First-principles data

gillardite (Cu3Ni(OH)6Cl2), at 300 K by r2SCAN+U -> phononic part of the thermal conductivity for heat flow along the crystallographic a axis 6.8 W/(m K), b-axis lattice thermal conductivity 6.8 W/(m K), lattice thermal conductivity along the c axis 9.3 W/(m K)
tetragonal SrCuO2, at 600 K by r²SCAN -> phononic part of the thermal conductivity for heat flow along the crystallographic a axis 5.5 W/(m K), b-axis lattice thermal conductivity 5.5 W/(m K), lattice thermal conductivity along the c axis 2.9 W/(m K)